Calculated properties

Tl₃Ce₃SnS₈ (No. 166)
functional: HSE06
calculated band-gap energy: 0.55 eV

BeAl₂Se₄ (No. 227)
functional: r2SCAN
blueshift of the highest-frequency Raman-active mode under 1% linear compression: 27.6 1/cm

C₁₂H₂₄N₂O₆S₂V (No. 1)
functional: r²SCAN+rVV10
magnetic moment per atom: 0.02 Bohr magnetons per atom

K₄P₂S₆·4H₂O (No. 14)
functional: r2SCAN
n(O 2p) per atom summed over filled states: 5.0
O 2p-band center vs. VBM (occupied states): -4.87 eV
n(S 3p) per atom summed over filled states: 4.7
S 3p-band center vs. VBM (occupied states): -1.59 eV

wurtzite gallium nitride, defect pair of a Mn-for-Ga substitution and a Zn-for-Ga substitution
functional: HSE06
binding energy Eb (positive = bound) for Fermi level at the valence band maximum: 0.74 eV
binding energy Eb (positive = bound) for Fermi level in the middle of the gap: 0.19 eV
binding energy Eb (positive = bound) for Fermi level at the conduction band minimum: -0.49 eV
binding energy Eb (positive = bound) for neutral pair from neutral constituents: 1.18 eV

Ca₃Ni₄Sn₂ (No. 12)
functional: r2SCAN
real part of the dielectric function at 633 nm: -2.0
imaginary part of the dielectric function at 633 nm: 13

dehydroxylated pyrophyllite (Al₂Si₄O₁₁), (Al_Si + Si_Al) defect complex, charge: 0
functional: r²SCAN+rVV10
swap energy ΔE_swap for two nearby atoms: 0.64 eV

Ta₉Cu (No. 65)
functional: PBEsol
DOS near EF (about ±0.2 eV): 1.207 states/eV per atom

HfNi₂Ga₅ (No. 139)
functional: r2SCAN
volume-normalized absorption cross section of a small nanosphere in water (400–700 nm): 12 μm²/μm³
volume-normalized absorption cross section of a small nanosphere in water (700–1350 nm): 4.2 μm²/μm³

Ba3Bi2O6 (I4/mmm)
functional: r2SCAN
formation energy: -2.18 eV/atom

calcium thiocyanate (No. 15), interstitial H atom, in the growth that favours it most
functional: r²SCAN with HSE06 band edges
defect formation energy ΔHD,q (q = +1, EF = EV): -0.07 eV
defect formation energy ΔHD,q (q = 0, EF = EV): 1.81 eV
defect formation energy ΔHD,q (q = -1, EF = EV): 4.26 eV

RbRhUS₃ (No. 63)
functional: r2SCAN
n(Rb 4p) per atom summed over filled states: 6.0
mean energy of the filled rubidium 4p states measured from the Fermi level: -11.49 eV
n(Rh 4d) per atom summed over filled states: 8.1
mean energy of the filled rhodium 4d states measured from the Fermi level: -2.43 eV
n(U 6d) per atom summed over filled states: 2.8
n(U 5f) per atom summed over filled states: 2.9

La₅PdGe₂ (No. 55)
functional: r2SCAN
worst-axis ρ0λ: 79.5 ×10⁻¹⁶ Ω m²

VSe2, neutral Se vacancy in a sheet, 36-atom cell, V-rich
functional: optPBE-vdW
remark: doubtful: it includes the strain energy of another functional's geometry
defect formation energy: 0.82 eV

Ni₂SnRuO₆ (No. 166)
functional: r²SCAN+U+rVV10
formation energy: -1.13 eV/atom

Sr₄ZrTi₃O₁₂ (No. 47), mobile electrons
functional: r²SCAN+SOC
highest power factor normalised by the relaxation time at 300 K: 18 ×10¹⁰ W/(m K² s)
highest power factor normalised by the relaxation time at 600 K: 44 ×10¹⁰ W/(m K² s)
highest power factor normalised by the relaxation time at 900 K: 63 ×10¹⁰ W/(m K² s)